Crystal  Symmetry  Method  Remark  Result
SrMo2O5(SeO3)2  P-1  r2SCAN+rVV10  -  unit cell volume (Z = 2) 463.4 Å³
La3ScAl8  P3m1  r2SCAN meta-GGA  -  unit cell volume 257.3 Å³; number of atoms in the cell 12; volume per atom 21.44 Å³
TbPdAl5  P4/mmm  r2SCAN meta-GGA  -  unit cell volume (7 atoms) 126.7 Å³
RuZrMo4N6  P3m1  DFT (PBE)  -  unit cell volume 124.7 Å³; number of atoms in the cell 12
Pb3MgO4  P4/mmm  rVV10  -  unit cell volume (8 atoms) 138.8 Å³
rock-salt gallium monotelluride  Fm-3m  DFT (PBEsol)  -  unit cell volume (Z = 4) 194.5 Å³
Fe3ZnAl4  P4/mmm  r2SCAN meta-GGA  -  unit cell volume (Z = 1) 105.1 Å³; volume per atom 13.14 Å³
CsCr3F9  P6/mmm  r2SCAN+U  -  unit cell volume (13 atoms) 188.9 Å³; volume per atom 14.53 Å³
LaIr5  P6/mmm  r2SCAN meta-GGA  -  unit cell volume (Z = 1) 106.8 Å³
Ni4CuSn5  P4/m  SevenNet-0 (machine-learned potential)  -  unit cell volume (Z = 1) 169.9 Å³
InGaPAs  I2_12_12_1  DFT (PBE)  -  unit cell volume 398.8 Å³; number of formula units Z 4; volume per atom 24.92 Å³
Rb2HfBr6  I4/m  PET-MAD-S 1.6 (machine-learned potential)  -  unit cell volume (Z = 2) 616.1 Å³
NaB3CN2  Amm2  r2SCAN meta-GGA  -  unit cell volume (14 atoms) 156.9 Å³
BaLa2Au  P4mm  optPBE-vdW  -  unit cell volume 144.7 Å³; number of atoms in the cell 4
Ta2Co  I4/mcm  SevenNet-l3i5 (machine-learned potential)  -  unit cell volume 187.1 Å³; number of atoms in the cell 12
NbPtSi  Pnma  r2SCAN+rVV10+SOC  -  unit cell volume 180.6 Å³; number of atoms in the cell 12; volume per atom 15.05 Å³
Au3In  I4/mmm  r2SCAN meta-GGA  -  unit cell volume 294.0 Å³; number of atoms in the cell 16
Mg3IrAl3Si2  P-62m  r2SCAN meta-GGA  -  unit cell volume (Z = 1) 153.2 Å³
TaRh2Ni  P4/mmm  r2SCAN meta-GGA  -  unit cell volume (4 atoms) 54.78 Å³
EuCdSTe  R3m  PET-OMat-S (machine-learned potential)  -  unit cell volume (hexagonal axes, Z = 3) 335.3 Å³
perovskite YFO  -  revTPSS  -  unit cell volume (Z = 4) 224.6 Å³
IrGe2  Pnnm  r2SCAN-L  -  unit cell volume 105.1 Å³; number of atoms in the cell 6
Cd2Sn2AsSb3  C2  PET-OMat-S (machine-learned potential)  -  unit cell volume (16 atoms) 553.1 Å³; volume per atom 34.57 Å³
Zn7PbSe7Te  P3m1  PET-OMAD-S (machine-learned potential)  -  unit cell volume (16 atoms) 394.0 Å³
PAsO4  Pnma  SevenNet-0+D3(BJ) (machine-learned potential)  -  unit cell volume (24 atoms) 311.0 Å³
GeS  Pmn21  optB88-vdW  -  unit cell volume 88.27 Å³; number of atoms in the cell 4
SrSnP  P4/nmm  TM  -  unit cell volume (Z = 2) 167.2 Å³
CaN6  P2_1/m  PBEsol+D3  -  unit cell volume (Z = 2) 177.0 Å³
spinel MgTi2O4  -  r2SCAN meta-GGA  doubtful  unit cell volume 610.2 Å³; number of formula units Z 8
K2HOBr  P2_1/m  HSE06 hybrid DFT  -  unit cell volume 236.1 Å³; number of atoms in the cell 10
ScAlSe3  Pm  rev-vdW-DF2  -  unit cell volume (Z = 2) 255.2 Å³
Zn3SnSeTe3  P4/mmm  HSE06 hybrid DFT  -  unit cell volume 198.8 Å³; number of atoms in the cell 8